Computed values

| crystal | symmetry | case | theory | remark | result |
|---|---|---|---|---|---|
| KHgF4 | I4/mcm, tetragonal | - | r2SCAN | - | energy above hull 0.0 meV/atom; cohesive energy 2.74 eV/atom; density 5.21 g/cm³; formation energy with spin-orbit coupling -1.946 eV/atom |
| SrPd2Ge2 (001) | I4/mmm, tetragonal | outermost layer half a plane of Sr, subsurface Ge | r2SCAN | - | tensile surface stress averaged over directions 0.5 N/m |
| FeRh3Al2 | P4/mmm | -2.4% biaxial strain in the (001) plane | rSCAN | - | density of states within about 0.2 eV of the Fermi level 0.357 states/eV per atom; spin polarisation near the Fermi level -31.34 %; largest spin moment on one atom 3.498 μB |
| Tl3U2PuS6 | C2/m | - | r2SCAN+rVV10 | - | nearest neighbours (U–S) 2.79 Å; nearest neighbours (Pu–S) 2.81 Å; nearest neighbours (Tl–S) 3.22 Å |
| Sc3MgIn | Cmcm, orthorhombic | - | r2SCAN | - | computed band gap 0.00 eV |
| InTe | R-3m, rhombohedral | evaluated at temperature T = 600 K | r2SCAN+rVV10 | - | median free path (heat carriers) 39 nm; median speed (heat carriers) 1.5 km/s; median lifetime (heat carriers) 25 ps |
| YGa2Al | Pnma, orthorhombic | - | r2SCAN | - | formation energy -0.57 eV/atom |
| CePuAs2 | P4/mmm, tetragonal | - | r2SCAN+rVV10 | - | magnetic moment 0.00 μB/atom |
| Na2BaAs4 | C2/c | - | r2SCAN+rVV10 shifted to the HSE06 gap | - | refractive index at 589 nm (along b) 3.03; refractive index at 589 nm (at 36° from a) 3.38; refractive index at 589 nm (at 21° from c) 4.43 |
| Re3As7 | Im-3m, cubic | dilute Mo solute | r2SCAN | it replaces Re | heat of solution at saturation -0.72 eV; change of volume 0.0 Å³ per solute atom |
| Mg3Ag5 | Cmmm | - | r2SCAN | - | colour CIELAB (L*) 86; colour CIELAB (a*) 6; colour CIELAB (b*) -4; colour CIELAB (C*) 7 |
| Hf5MnZn4 | P4/mmm | - | r2SCAN | - | volume 17.3 Å³/atom |
| KGeTe3 | P-1 | Rb incorporated on the K sublattice, sublattice concentration 1/6 | HSE06 | - | computed widest gap near the Fermi level 1.319 eV; computed gap between filled and empty levels 1.319 eV |
| Gd2GeB2O8 | Pbcn, orthorhombic | - | r2SCAN | - | quadrupole coupling size (Ge) 27.2 MHz; highest NQR line (Ge) 4.49 MHz; field gradient Vzz (B) -0.58 ×10²¹ V/m²; field gradient's asymmetry (B) 0.35; quadrupole coupling size (B) 0.573 MHz; highest NQR line (B) 0.293 MHz |
| Bi3O2S3 (001) | I4/mmm, tetragonal | - | r2SCAN | - | surface ionization energy 4.83 eV |
| ScAlTe3 | Ama2, orthorhombic | - | r2SCAN and r2SCAN+rVV10 | - | highest polar longitudinal frequency 361 cm-1 |
| Cu3Al2 | R-3m, rhombohedral | - | r2SCAN | - | resistivity times mean free path along worst axis 13.3 ×10⁻¹⁶ Ω m² |
| MgAuO2 | C2/m, monoclinic | - | HSE06 | - | volume 12.1 Å³/atom |
| CoNiSi4 (100) | Pmmn, orthorhombic | film thickness 7.5 Å | LDA | - | density of states within about 0.2 eV of the Fermi level 0.449 states/eV per atom |
| C32H30N2O8 | P1, triclinic | - | r2SCAN+rVV10 | - | energy above hull 245 meV/atom; cohesive energy 5.04 eV/atom; density 1.39 g/cm³ |
| C14H8S2 | P2_1/c, monoclinic | - | r2SCAN+rVV10 | - | distance to the next valence band 0.00 eV |
| Pr2O2Te | I4/mmm, tetragonal | - | r2SCAN | - | electronic permittivity 6.23; ionic permittivity 13.6; refractive index 2.50; birefringence 0.233; reflectance below the gap 0.183; electronic polarisability 16.6 Å³ per formula unit |
| TiPtCuZn | F-43m, cubic | - | r2SCAN | - | permittivity at 633 nm (ε1) -0.75; permittivity at 633 nm (ε2) 19 |
| MgIrGa3 | P21/m | - | r2SCAN | - | resistivity times mean free path along worst axis 25.6 ×10⁻¹⁶ Ω m² |